- orthorhombic LaPd<sub>4</sub>Au (Cmmm): HSE06 lowest optical phonon at the zone centre (negative if imaginary) -45.93 cm⁻¹